Simulation summary

hexagonal CaTe (space group P63/mmc, hexagonal)
functional: r²SCAN+rVV10 shifted to the HSE06 gap
theoretical absorption threshold measured from the band-gap energy: 0.68 eV
photon energy at which the direct absorption coefficient reaches 10 μm⁻¹: 3.56 eV
direct-transition absorption coefficient α(589 nm): 0.00 per μm
ideal PCE at 0.5 μm absorber thickness (direct transitions only): 3.5 %

orthorhombic Ag3(PF6)F2 (space group C222, orthorhombic)
functional: r²SCAN
remark: signs depend on the cell's orientation
second-order non-linear optical coefficient d14: 0.23 pm/V

ZnIn2SnO6 (space group R3)
functional: DFT-LDA
electron effective mass: 0.17 m_0

tetragonal YRuPO (space group P4/nmm, tetragonal), -1% isotropic strain within the (001) plane
functional: r²SCAN
electronic density of states near the Fermi level (within about 0.2 eV): 0.271 states/eV per atom
E(ε) − E(0): 2.758 meV atom⁻¹
mean in-plane stress (negative in compression): -2.757 GPa

monoclinic Zr2V4Sn3C3 (space group C2/c, monoclinic)
functional: r²SCAN
density of electronic states at εF: 0.56 per eV per atom

cubic Co2ZnAl (space group Fm-3m, cubic)
functional: r²SCAN
largest atomic magnetic moment: 0.70 μB
μ_0M_s: 0.00 T
Fermi-level spin polarization magnitude: 0.00 %
energy of the lowest non-ferromagnetic order relative to the ferromagnetic state: -17.1 meV per magnetic atom

titanite-type CaSi2O5 (space group C2/c, monoclinic)
functional: optB86b-vdW, Reuss's bound, as under hydrostatic pressure
B0: 163 GPa
measured: bulk modulus 178.2 GPa (titanite A2/a, isothermal, A2/a phase stable above about 0.2 GPa, K' fixed at 4, high-pressure X-ray diffraction)

Ti3Fe8In (space group R3m)
functional: r²SCAN
shear modulus: 85.3 GPa
E-modulus: 212 GPa
Poisson's ratio: 0.25
calculated density: 7.19 g/cc
bulk modulus: 139 GPa
universal elastic anisotropy (AU): 0.23